Simulation summary

r2SCANh run on tetragonal Bi₈Ge₅O₂₄C [I-4, No. 82] finished: magnetic moment per formula unit = 0.00 μB
r2SCAN run on orthorhombic MgS₂ (magnesium sulfide) [Pnma, No. 62] finished: magnetic moment per formula unit = 0.00 μB
PW91 run on antiperovskite tetracobalt nitride finished: magnetic moment per formula unit = 6.13 μB
SCAN run on tetragonal Sr-Mn-Pb-Bi compound SrMnPbBi [I4/mmm, No. 139] (remark: not the ground state) finished: magnetic moment per formula unit = 4.43 μB
r2SCAN+rVV10 run on tetragonal niobium tetrafluoride [I4/mmm, No. 139] finished: magnetic moment per formula unit = 0.00 μB
r2SCAN+U run on cubic Mn₂Sc₃AlO₈ (manganese scandium aluminum oxide) [P2₁3, No. 198] finished: magnetic moment per formula unit = 0.00 μB
r2SCAN run on MnFe2Pt9 [P4/mmm] (remark: not the ground state) finished: magnetic moment per formula unit = 14.36 μB
r2SCAN run on orthorhombic Co-Cu-Al compound CoCuAl [Fmmm, No. 69] (remark: another spin order may be lower) finished: magnetic moment per formula unit = 1.34 μB
PW91 run on cubic LaFeO3 [Pm-3m] (remark: another spin order may be lower) finished: magnetic moment per formula unit = 2.87 μB
r2SCAN+U run on Ca2V3O8 [C2/m] (remark: the magnetic order is undecided) finished: magnetic moment per formula unit = 3.00 μB
r2SCANh run on monoclinic Ba₇Mo₄O₁₉ (barium molybdenum oxide) [C2/m, No. 12] finished: magnetic moment per formula unit = 0.00 μB
EV93 run on RhCo [I41/amd] (remark: another spin order may be lower) finished: magnetic moment per formula unit = 2.63 μB